1. hexagonal YPdAl [P-62m]: r2SCAN meta-GGA temperature coefficient of resistance (TCR) at 300 K 0.36 % per K, electrical resistivity at 77 K 6.0 μΩ·cm, 8 nm wire resistivity at 300 K along the best of three axes 24 μΩ·cm, electronic mean free path λ at T = 300 K weighted by contribution to the current 4.2 nm, τ_Drude (300 K) 7.9 fs, κ_e (Wiedemann–Franz, 300 K) 21 W/m-K
2. BiBa2 [#139]: r2SCAN meta-GGA temperature coefficient of resistance (TCR) at 300 K 0.34 % per K, electrical resistivity at 77 K 30 μΩ·cm, 8 nm wire resistivity at 300 K along the best of three axes 140 μΩ·cm, electronic mean free path λ at T = 300 K weighted by contribution to the current 6.1 nm, τ_Drude (300 K) 12 fs, κ_e (Wiedemann–Franz, 300 K) 5.9 W/m-K
3. Pt2DySi [#62]: r2SCAN meta-GGA temperature coefficient of resistance (TCR) at 300 K 0.36 % per K, electrical resistivity at 77 K 13 μΩ·cm, 8 nm wire resistivity at 300 K along the best of three axes 84 μΩ·cm, electronic mean free path λ at T = 300 K weighted by contribution to the current 4.0 nm, τ_Drude (300 K) 9.1 fs, κ_e (Wiedemann–Franz, 300 K) 11 W/m-K
4. 1T-RhTe2 [P-3m1]: PBEsol + SOC temperature coefficient of resistance (TCR) at 300 K 0.35 % per K, electrical resistivity at 77 K 5.3 μΩ·cm, 8 nm wire resistivity at 300 K along the best of three axes 37 μΩ·cm, electronic mean free path λ at T = 300 K weighted by contribution to the current 5.3 nm, τ_Drude (300 K) 6.8 fs, κ_e (Wiedemann–Franz, 300 K) 27 W/m-K
5. fcc scandium(II) hydride: r2SCAN meta-GGA temperature coefficient of resistance (TCR) at 300 K 0.44 % per K, electrical resistivity at 77 K 1.1 μΩ·cm, 8 nm wire resistivity at 300 K along the best of three axes 24 μΩ·cm, electronic mean free path λ at T = 300 K weighted by contribution to the current 8.8 nm, τ_Drude (300 K) 14 fs, κ_e (Wiedemann–Franz, 300 K) 50 W/m-K